Computed values

| Formula | Space group | Functional | Magnetic moment [μB per atom] |
|---|---|---|---|
| Be2Zn2P3 | R-3m | r2SCAN meta-GGA | 0.0 |
| NbTeSe | P63mc | DFT-LDA | 0.0 |
| SrCaMg2Si2 | P21/m | r2SCAN meta-GGA | 0.0 |
| LiUOsO6 | P-31c | r2SCAN meta-GGA | 0.0 |
| W3CoB3 | Cmcm | r2SCAN meta-GGA | 0.0 |
| La2BiAs | R-3m | r2SCAN meta-GGA | 0.0 |
| dilithium sulfide | P4/nmm | r2SCAN meta-GGA | 0.0 |
| Ac3AlN | P4/mbm | r2SCAN meta-GGA | 0.0 |